{"formula": "monoclinic Zr4CuSi4", "sg": "C2/m, monoclinic", "xc": "DFT-r2SCAN", "volume [Å³ per atom]": 17}
{"formula": "rhombohedral InSiSe3", "sg": "R-3, rhombohedral", "case": "carriers: electrons", "xc": "PBEsol, with HSE06's band energies", "electron mobility from full matrix elements, along the best axis [cm²/(V s)]": 540, "electron mobility in the basal plane [cm²/(V s)]": 540, "electron mobility along c, where the crystal is tetragonal, trigonal or hexagonal [cm²/(V s)]": 510, "weighted electron mobility, the mobility times the density-of-states mass to the power 3/2 [cm²/(V s)]": 33, "momentum relaxation time of electrons [fs]": 49, "size of the Seebeck coefficient with 10¹⁸ electrons per cm³, by that model [μV/K]": 250}
{"formula": "cubic aurous bromide (AuBr)", "sg": "F-43m, cubic", "xc": "r²SCAN+rVV10", "energy of formation [eV per atom]": 0.2, "experiment": "AuBr (phase not stated): formation enthalpy = -14 kJ/mol, or -0.0726 eV/atom (298 K)"}
{"formula": "hexagonal PtNi5", "sg": "P-6m2, hexagonal", "xc": "PBEsol+DMFT", "calculated band gap [eV]": 0.0}